{"formula": "Ag2Ga2Mg4S5Se3", "sg": "P1", "xc": "r2SCAN meta-GGA", "volume of the conventional unit cell [Å³]": 373.8, "number of atoms in the cell": 16}